Calculated properties

formula	symmetry	case	method	result
Cs2Sr2SbP	#99	-	r2SCAN+rVV10	5p-projected electron count per Cs site in the occupied bands 6.0; centroid of the occupied Cs 5p PDOS (E_VBM = 0) -9.41 eV; 5s-projected electron count per Sb site in the occupied bands 1.8; centroid of the occupied Sb 5s PDOS (E_VBM = 0) -7.35 eV; 5p-projected electron count per Sb site in the occupied bands 4.9; centroid of the occupied Sb 5p PDOS (E_VBM = 0) -0.49 eV
Cd2Zn3Se3Te2	#160	under 1 GPa pressure	HSE	theoretical energy band gap 0.85 eV